At the DFT-r2SCAN level, Y₄Al₂O₉ [P2₁/c, monoclinic] (at 600 K) shows a phonon frequency below which 50% of the heat is carried of 47 cm^-1 and a phonon frequency below which 90% of the heat is carried of 180 cm^-1.